First-principles data

Calculations on ZnMn<sub>2</sub>C in No. 194 with HSE06 (remark: other calculations of this phase find no net moment) yield a magnetic moment per formula unit of 5.60 μB.

With r²SCAN, we obtain for OsReO6 in Fm-3m a total magnetic moment of 0.00 μB/formula unit.

Calculations on PbAc2I2 in R-3m with r²SCAN+rVV10 yield a total magnetic moment of 0.00 μB/formula unit.

Calculations on CrHfO5 in Pnna with r²SCAN+rVV10 yield a magnetic moment per formula unit of 0.00 μB.